Computed values

With r2SCAN meta-GGA, we obtain for Mg2Cr4CAs [P-3m1, #164] (remark: another spin order may be lower) a magnetic moment per formula unit of 11.50 μB.